Computed values

At the r²SCAN+rVV10 level, SnBiBS4 in No. 4 shows a m_h at 3° to [100] of 0.65 m_0, a m_h* along b of 2.1 m_0 and a valence-band hole effective mass at an angle of 3° to the reciprocal axis c* of 4.5 m_0.

According to DFT-r2SCAN, Hf5In intermetallic in No. 189 has a Hf–Hf nearest-neighbor distance of 3.11 angstrom and a Hf–In nearest-neighbor distance of 3.11 angstrom.

According to DFT-r2SCAN, Ni4Zr2ScGe2Si2 in No. 71 has a perceptual lightness L* of 75, a CIELAB a* of 0.00, a b* (CIELAB color) of -1 and a C*_ab of 1.

At the r²SCAN+U level, the strontium cobalt manganese oxide Sr4CoMn2O9 in No. 1 shows a ΔE_f of -2.57 eV atom⁻¹.

According to DFT-r2SCAN, Co4La2Ge3Sb in No. 99 has a N_5d(E_F) of La in states/(eV·La atom) of 0.48, a N_4f(E_F) of La in states/(eV·La atom) of 0.080, a N_3d(E_F) of Co in states/(eV·Co atom) of 0.70, a N_4s(E_F) of Ge in states/(eV·Ge atom) of 0.028, a N_4p(E_F) of Ge in states/(eV·Ge atom) of 0.20 and a N_5s(E_F) of Sb in states/(eV·Sb atom) of 0.023.

At the r²SCAN+rVV10 level, CaH2(001) deposited on NiFe2O4(011) [spinel (111)] shows a work of interfacial separation of 2.25 J/m2, a minimum distance across the interface d_min of 0.99 angstrom and an interface dipole (ID) of -1.82 eV.

At the DFT-r2SCAN level, Zn3AuNi2Zr2Hf in No. 38 shows a magnitude of the Zr quadrupole coupling constant of 11.6 MHz, a highest-frequency Zr NQR line of 3.43 MHz, a nickel electric field gradient (V_zz) of 6.80 ×10²¹ V/m², an EFG asymmetry parameter η at the Ni site of 0.03, a magnitude of the Ni quadrupole coupling constant of 26.6 MHz and a highest-frequency Ni NQR line of 13.3 MHz.

At the HSEsol level, ZnBaP2O7 in No. 2 shows a total (electronic + ionic) dielectric constant of 8.7.

According to DFT-PBEsol, neutral v_Tm in TmNi4In intermetallic in No. 216 (periodic cell with 24 atoms) has a near-E_F spin polarization of -50.06 % and a largest local spin magnetic moment μ_spin of 1.484 Bohr magnetons.

At the r²SCAN with HSE06 band edges level, F_O in ordered LiTa0.125Nb0.875O3 in No. 146 (9b position, fractional coordinates 0.02, 0.67, 0.22, optimal growth conditions for forming the defect) (remark: further charges may be stable) shows a defect formation energy at the valence band maximum (q = +1) of -3.34 eV.

According to r²SCAN+rVV10, the 121Sb Mössbauer spectrum of cesium nickel antimonide Cs2NiSb2 in No. 63 has an isomer shift (IS) at the Sb site relative to InSb of 0.17 mm/s, a signed quadrupole coupling constant (QCC) of Sb of -12.04 mm/s, an antimony electric field gradient (V_zz) of 27.5 ×10²¹ V/m² and an EFG asymmetry parameter η at the Sb site of 0.08.

At the DFT-HSE06 level, C21H13N3O2 in No. 2 shows a calculated direct band gap of 2.74 eV and a bandgap calculated with spin–orbit coupling (SOC) of 2.68 eV.

At the DFT-r2SCAN level, the (100) surface plane of niobium chromium boride Nb2CrB2 in No. 127 (a half layer of Cr termination above B) shows an outward relaxation of surface Cr atoms relative to the slab center of 0.20 angstrom.

At the DFT-HSE06 level, the molybdenum silicide Mo2Si in No. 140 (remark: without LO-TO splitting) shows a highest optical phonon frequency at Γ of 475 cm⁻¹.

According to DFT-r2SCAN, o-RuZrP has a dν/dP of the highest-wavenumber mode of 3.1 cm-1/GPa, a Grüneisen parameter γ_i of the highest-wavenumber mode of 1.79, a minimum phonon Gruneisen parameter with a low-frequency cutoff of 50 cm-1 of 1.37 and a B of 220 GPa.

According to DFT-r2SCAN, Ca5In4Al in P4/mmm has a bulk modulus of 38 GPa.